Calculated properties

Fr2Li3Cl5 (C2/m); DD-r2SCANH; calculated band gap 8.1 eV
AgCuNpCl6 (P-31c); r2SCAN+U+rVV10; field gradient Vzz (Ag) -0.91 ×10²¹ V/m²; field gradient's asymmetry (Ag) 0.00; field gradient Vzz (Cu) -0.036 ×10²¹ V/m²; field gradient's asymmetry (Cu) 0.00; quadrupole coupling size (Cu) 0.190 MHz; highest NQR line (Cu) 0.095 MHz
CuAu-ordered In0.5Ga0.5P; DFT (r2SCAN); field gradient Vzz (In) -3.30 ×10²¹ V/m²; field gradient's asymmetry (In) 0.00; quadrupole coupling size (In) 61.7 MHz; highest NQR line (In) 10.3 MHz; field gradient Vzz (Ga) 1.53 ×10²¹ V/m²; field gradient's asymmetry (Ga) 0.00
Bi6TeO12 (R-3); DFT (r2SCAN); electrons per atom (filled shells, Te 5p) 1.3; band centre from the valence band top (filled shells, Te 5p) -5.34 eV; electrons per atom (filled shells, O 2p) 5.0; band centre from the valence band top (filled shells, O 2p) -2.40 eV